Calculated properties

DFT-PBE run on In2GaN3 in No. 44 finished: volume of the unit cell (Z = 2) = 174.5 Å³